Calculated properties

Task: estimate the DFT (r2SCAN) result for YCu4Au (F-43m).
Answer: density of states at the Fermi level 0.55 per eV per atom

Task: estimate the r²SCAN+rVV10 result for the Pbca palladium disulfide (001)/Amm2 barium titanate (100) interface.
Answer: work of separation 0.752 J/m², shortest interatomic distance across the interface 2.68 Å and interface dipole potential step ΔV -0.612 eV

Task: estimate the r²SCAN+rVV10 result for GaSe3Ti (Pnma).
Answer: calculated aV (lowest direct gap) -0.43 eV, relative change in magnetic moment per unit volumetric strain, (dM/M)/(dV/V) 0.61 and K 31.9 GPa

Q: What does DFT (r2SCAN) give for Ag4AlIn3Sr2 (P-4m2)?
A: The unscreened Drude plasma energy is 5.61 eV, the lowest of the three principal unscreened plasma energies is 4.65 eV, the lowest plasmon energy ħω_pl is 9.65 eV, the −ε1/ε2 at 633 nm is 1.5, the solar-weighted absorptance of an optically thick sample is 27 % and the visible transmittance T_vis at a film thickness of 10 nm is 41 %.

Q: What does DFT (r2SCAN) give for AlGe2Ni8 (Immm)?
A: The imaginary part of the interband dielectric function at 0.5 eV is 66, the imaginary part of the interband dielectric function at 0.75 eV is 61, the imaginary part of the interband dielectric function at 1 eV is 54, the imaginary part of the interband dielectric function at 1.25 eV is 40, the imaginary part of the interband dielectric function at 1.5 eV is 31 and the imaginary part of the interband dielectric function at 2 eV is 16.

Q: What does DFT (r2SCAN) give for Cs7Au4F (C2/m)?
A: The mean Bader charge on cesium atoms is 0.70 e, the mean Bader charge on gold atoms is -0.97 e and the mean Bader charge on fluorine atoms is -0.90 e.

Q: What does HSE06+D3(BJ) give for Mo3NbS2Se6 (P3m1) (remark: doubtful: it includes the strain energy of another functional's geometry)?
A: The formation energy from the elements is -0.84 eV per atom.

Task: estimate the hybrid DFT (HSE06) result for Ag2F8Si (C2/m).
Answer: clamped-ion dielectric permittivity ε(∞) 2.71, index of refraction 1.65, linear birefringence 0.277, reflectance in the transparent region below the gap 0.060 and electronic polarizability αe 12.1 Å³ per formula unit

Q: What does DFT (LDA) give for Se4Te2W3 (P-3m1) (at the lattice parameters of Zr3Se4Te2)?
A: The near-Fermi-level density of states (DOS, window half-width ≈ 0.2 eV) is 0.604 states/eV per atom.

Task: estimate the DFT (r2SCAN) result for Sr3Ge2O7 (I4/mmm).
Answer: static dielectric constant 16.8

Q: What does r²SCAN+U+rVV10 give for Mn3O8Pt (R-3m)?
A: The vibrational free energy at 50 K is 80 meV per atom, the vibrational free energy at 100 K is 79 meV per atom, the vibrational free energy at 200 K is 74 meV per atom, the vibrational free energy at 298 K is 62 meV per atom and the vibrational free energy at 1000 K is -152 meV per atom.

Task: estimate the r²SCAN+rVV10 result for F4O2RbRe (P-421m).
Answer: energy above the convex hull 14 meV per atom, energy of cohesion 4.70 eV per atom, D_calc 4.10 g/cm3 and formation energy with SOC -2.427 eV per atom

Task: estimate the DFT (r2SCAN) result for Sr4ScTi3O12 (Im-3m).
Answer: Sr 4d contribution to N(EF) in states per eV per Sr atom 0.024, Sc 3d contribution to N(EF) in states per eV per Sc atom 0.002, Ti 3d contribution to N(EF) in states per eV per Ti atom 0.004 and O 2p contribution to N(EF) in states per eV per O atom 0.46

Task: estimate the DFT (r2SCAN) result for GeNi3Ta2 (P63/mmc).
Answer: net magnetic moment μ 0.50 Bohr magnetons per atom

Task: estimate the DFT (r2SCAN) result for purple plague on an aluminum nitride (000-1) substrate.
Answer: interfacial energy γ 1.90 J/m²

Q: What does DFT (LDA) give for As2SSe2 (R-3m) (under biaxial strain of -1.5% in the (0001) plane)?
A: The average volume per atom is 20.7 Å³/atom.